Simulation summary

When a substitutional phosphorus atom (PC) in cubic diamond (C) is calculated with HSE06 (remark: shallow levels aren't counted), the q_max (most positive stable charge) is 1 e and the minimum stable charge is 0 e.
When Hf on Y's site next to N on O's site in cubic Y2O3 [Ia-3] is calculated with HSE06 (remark: Hf_Y–N_O(+5) may not be converged; shallow levels aren't counted), the q_max (most positive stable charge) is 5 e.
We ran HSE06 on a vacancy–tantalum defect pair (VO–TaSn) in rutile SnO2 (remark: shallow levels aren't counted) and found that its q_max (most positive stable charge) is 3 e and its minimum stable charge is 1 e.
We ran HSE06 on a hydrogen–scandium defect pair (H(i)–Sc(Hf)) in HfZrO4 [Pc, no. 7] (modeled as an ordered alloy) (remark: shallow levels aren't counted) and found that its q_max (most positive stable charge) is 1 e and its minimum stable charge is -2 e.
We ran HSE06 on a zinc–magnesium defect pair (ZnIn–MgIn) in InP (remark: shallow levels aren't counted) and found that its q_max (most positive stable charge) is 0 e and its minimum stable charge is -2 e.
We ran HSE06 on a pair made of a carbon self-interstitial and a substitutional vanadium impurity at the silicon site in 4H-SiC [P6_3mc, no. 186] (remark: shallow levels aren't counted) and found that its q_max (most positive stable charge) is 3 e and its minimum stable charge is -1 e.
When a substitutional carbon impurity at the sulfur site (CS) in 2H-MoS2 is calculated with HSE06 (remark: shallow levels aren't counted), the q_max (most positive stable charge) is 0 e and the minimum stable charge is -2 e.
We ran HSE06 on a vacancy–silicon defect pair (VGa–SiGa) in GaN (remark: shallow levels aren't counted) and found that its q_max (most positive stable charge) is 1 e and its minimum stable charge is -2 e.